Simulation summary

crystal & symmetry & system & theory & result \\
\hline
Fe$_8$RhS$_8$ & Fmmm, #69 & - & r2SCAN meta-GGA & net magnetization 0.00 μ_B/atom \\
NaLiRhO3 & C2/m & - & r2SCAN meta-GGA & Drude plasma energy ħΩ_p 0.99 eV; rms band velocity at the Fermi level 0.80 ×10⁵ m/s; interconnect figure of merit ρλ 43.9 ×10⁻¹⁶ Ω m²; minimum plasma frequency 0.74 eV; largest intraband plasma frequency 1.17 eV; electrical resistivity times electron mean free path (ρ·λ) for transport along the best axis 34.9 ×10⁻¹⁶ Ω m² \\
LaRuSn$_2$ & Cmcm, #63 & - & r2SCAN meta-GGA & Drude plasma energy ħΩ_p 3.17 eV; rms band velocity at the Fermi level 4.31 ×10⁵ m/s; interconnect figure of merit ρλ 22.5 ×10⁻¹⁶ Ω m²; minimum plasma frequency 2.59 eV; largest intraband plasma frequency 3.99 eV; electrical resistivity times electron mean free path (ρ·λ) for transport along the best axis 14.6 ×10⁻¹⁶ Ω m² \\
LaSb5O12 & R-3m & electrons & HSE06 with spin–orbit coupling & Seebeck coefficient S at T = 900 K and doping concentration 1e+18 cm⁻³ -758 μV K⁻¹; Seebeck coefficient S at T = 900 K and doping concentration 1e+19 cm⁻³ -559 μV K⁻¹; Seebeck coefficient S at T = 900 K and doping concentration 1e+20 cm⁻³ -361 μV K⁻¹; Seebeck coefficient S at T = 900 K and doping concentration 1e+21 cm⁻³ -160 μV K⁻¹ \\